formula & symmetry & case & functional & remark & result \\
\hline
Ba2Pd6PtSi & No. 12 & - & r²SCAN & - & lightness (L*) 78; a* value 0.00; b* coordinate in CIELAB colour space 1; CIELAB chroma 1 \\
LaAgZn11 & No. 12 & - & r²SCAN & - & average La Bader charge 1.39 e; average Ag Bader charge -0.53 e; average Zn Bader charge -0.08 e \\
Y5Pd2Sb & No. 140 & - & r²SCAN & - & interband ε_2 at 3 eV 8.2; interband ε_2 at 5 eV 7.1 \\
LaTiAsO2 & No. 63 & - & r²SCAN+SOC & The undoped crystal's own electrons and holes change the coefficient by 10 μV/K or more up to 10¹⁹ per cm³ at 300 K, up to 10²⁰ at 600 K and up to 10²⁰ at 900 K, and the second set's often at heavier doping and lower temperature too. Those values, of which some even have their sign reversed, hang on the overlap, and on giving electrons and holes the same relaxation time. r2SCAN can close a real gap. HSE06 gives these bands a gap of 0.04 eV & number density of carriers of each sign without doping at 300 K 1.3e+19 per cm³; number density of carriers of each sign without doping at 600 K 2.9e+19 per cm³; number density of carriers of each sign without doping at 900 K 5.7e+19 per cm³ \\
trigonal BaMg2Bi2(0001) deposited on ilmenite-type calcium stannate (0001) & - & - & r²SCAN+rVV10 & - & work of separation (WoS) 1.08 J/m2; d_min (film–substrate) 2.02 Å \\
scheelite-type CaZnF4 & - & substitutional aluminum on the zinc site (Al_Zn) & r²SCAN with HSE06 band edges & - & ZPL for capture of a valence-band hole (initial charge state 0) 6.59 eV; relaxation energy for hole capture in charge state 0 2.33 eV; avg. phonon energy (h⁺ capture at q = 0) 42 meV; lower bound on the HR factor for hole capture at charge 0 55.3; classical barrier for nonradiative hole capture in charge state 0 1.95 eV; emission peak energy for radiative hole capture in charge state 0 4.26 eV \\
NbIrSi & F-43m & on the lattice of NbIrGe & DFT-LDA & - & B_0 198 GPa \\
TlUV2O8 & No. 164 & - & r²SCAN+U & - & energy above the convex hull 0.0 meV per atom; density ρ 5.01 g/cm3 \\
Ba2AuZrS5 & No. 36 & - & r²SCAN+rVV10 & - & Au–S nearest-neighbor distance 2.33 Å; Zr–S nearest-neighbor distance 2.47 Å; Ba–S nearest-neighbor distance 3.07 Å \\
NaBaPO4 & No. 156 & - & HSE & - & theoretical bandgap energy 6.49 eV \\
Ba4Ti3O10 & No. 42 & substitutional iron on the titanium site (Fe_Ti), 8c site (0, 0.14, 0.49) & r²SCAN with HSE06 band edges & - & emission FWHM at 300 K for electron capture in charge state 0 0.73 eV \\
N & P-1 & at 1 GPa & vdW-DF-cx & - & effective mass of electrons 1.19 m₀ \\
rhombohedral AgBiSe2 & - & - & GW (G0W0@r²SCAN) & - & theoretical E_g (direct) 1.31 eV; QP weight at the VBM 0.76; quasi-particle pole strength at the conduction band bottom 0.79; theoretical smallest direct gap including spin–orbit coupling (SOC) 0.96 eV \\
Ag2FeAlO4 & No. 164 & - & HSE & - & highest Fe on-site moment magnitude within atom-centered spheres 4.02 Bohr magnetons; highest O on-site moment magnitude within atom-centered spheres 0.28 Bohr magnetons \\
CuZnBi & No. 216 & neutral zinc antisite on the bismuth site (Zn_Bi), supercell of 24 atoms & MVS & - & average DOS within approximately ±0.4 eV of the Fermi level 0.316 states/eV per atom \\
BaSr2V2O8 & No. 166 & - & r²SCAN & - & pressure coefficient of the band gap dE_g/dP 15.2 meV/GPa; theoretical derivative of the band gap with respect to ln V -1.29 eV; theoretical volume deformation potential of the minimum direct band gap -1.20 eV; bulk modulus 84.7 GPa \\
NiAuF & No. 31 & - & r²SCAN & - & magnetization M 0.00 μB/atom \\
CaLa4Y3Te8 & No. 166 & - & r²SCAN+rVV10 & - & Y–Te nearest-neighbor distance 3.09 Å; Ca–Te nearest-neighbor distance 3.10 Å; La–Te nearest-neighbor distance 3.23 Å \\
non-crystalline gallium-germanium-selenium (12 at.% Ga, 25 at.% Ge and 63 at.% Se) & - & - & r²SCAN+rVV10 & a learned potential made the glass & density ρ 4.44 g/cm3 \\
PbMg15Te16 & P-4m2 & - & r²SCAN & - & density ρ 3.92 g/cm3; energy above the lowest-energy combination of other phases 26 meV per atom; cohesive energy 3.03 eV atom⁻¹ \\
TaCu3Po2Se2 & No. 35 & - & r²SCAN+rVV10 & - & density-of-states mass of conduction electrons 1.3 m₀; effective density of states in the conduction band at 300 K 3.7e+19 per cm³; energy of the next conduction band above the lowest one 0.47 eV; hole effective mass m_h* 0.43 m₀; m_h* (DOS) 0.46 m₀; effective DOS N_v (T = 300 K) 7.7e+18 per cm³ \\
ZrTiRh4Zn2 & No. 123 & - & r²SCAN & - & average atomic basin volume of zirconium from Bader analysis 12.0 Å³; average atomic basin volume of titanium from Bader analysis 9.1 Å³; average atomic basin volume of rhodium from Bader analysis 18.0 Å³; average atomic basin volume of zinc from Bader analysis 11.6 Å³ \\
In3GaO6 & Ia-3 & Si on Ga's site, in the growth that favours it most & r²SCAN with HSE06 band edges & further charges may be stable & defect formation energy at the valence band maximum (q = +1) -1.63 eV; defect formation energy at the valence band maximum (q = 0) 1.09 eV \\
orthorhombic InGaN2(110) [wurtzite (10-10)] deposited on tetragonal magnesium fluoride (101) & - & - & r²SCAN+rVV10 & - & work of separation (WoS) 0.682 J/m2; d_min (film–substrate) 2.03 Å; dipole-induced potential shift at the interface -0.0942 eV \\
KCe3Br8 & No. 12 & - & HSE & - & theoretical E_g (direct) 1.10 eV \\
orthorhombic silver thiophosphate (010)/tetragonal copper gallium sulfide (101) heterointerface & - & - & r²SCAN+rVV10 with HSE06 band edges & - & valence band discontinuity ΔE_v (positive if higher in Ag3PS4) -0.0208 eV; conduction band discontinuity ΔE_c (positive if higher in Ag3PS4) 0.0917 eV \\
Sr3P4 & No. 43 & substitutional sulfur on the phosphorus site (S_P), at (0.09, 0.17, 0.99) on the 16b Wyckoff position & HSE & - & transition level ε(+/0) measured from the VBM 0.64 eV; transition level ε(+/0) measured down from the CBM 0.85 eV; transition level ε(0/-) measured from the VBM 0.90 eV; transition level ε(0/-) measured down from the CBM 0.60 eV \\
Ac2CuCoO6 & No. 12 & - & r²SCAN+U & - & absolute value of the spin moment μ_S at the Cu site (SOC included) 0.84 Bohr magnetons; absolute value of the spin moment μ_S at the Co site (SOC included) 2.75 Bohr magnetons; net spin magnetisation including spin-orbit coupling 2.00 μB per formula unit \\
BaPtSi & No. 198 & - & r²SCAN & - & interband ε_2 at 3 eV 12; interband ε_2 at 5 eV 5.8 \\
CoIn11Mo12O48 & No. 8 & - & r²SCAN+U & - & ΔE_f -1.94 eV atom⁻¹ \\
Zr5Au4In & No. 123 & - & r²SCAN & - & DOS at the Fermi level 0.87 per eV per atom \\
K4Hf5O12 & No. 164 & - & HSE & - & κ_L along the highest-κ_L direction (BTE, HSE06, 300 K) 5.04 W/(m K) \\